We ran DFT-r2SCAN on the (301) face of Mo2MnB2 (molybdenum manganese boride) [P4/mbm] and found that its work function is 4.39 eV.
We ran DFT-r2SCAN on the (101) face of intermetallic Sc3RuZn2 [P4/mmm] (ScZn termination above ScRu) and found that its work function is 3.28 eV.
We ran DFT-r2SCAN on the (0001) face of intermetallic MnNi4Ga3 [R-3m] (a half layer of Ga termination above Ni) and found that its work function is 4.64 eV.
When the (100) face of intermetallic ZrCoIrIn [F-43m] (ZrIn termination above CoIr) is calculated with DFT-r2SCAN, the work function is 3.83 eV.
We ran DFT-r2SCAN on the (103) face of ThCr2Ge2 (thorium chromium germanide) [I4/mmm] (Cr termination above Ge) and found that its work function is 3.93 eV.
We ran TASK on the (110) face of intermetallic CrIr [P4/mmm] (9.3 Å thick film) (remark: doubtful: the run may have ended in a false, metastable or unconverged electronic or spin state) and found that its work function is 4.41 eV.
When the (100) face of intermetallic ErNi4Au [F-43m] (Au termination above 2 Ni) is calculated with DFT-r2SCAN, the work function is 4.89 eV.
When the (100) face of YFeSi2 (yttrium iron silicide) [P21/m] (Y termination above Si) is calculated with DFT-r2SCAN, the work function is 3.02 eV.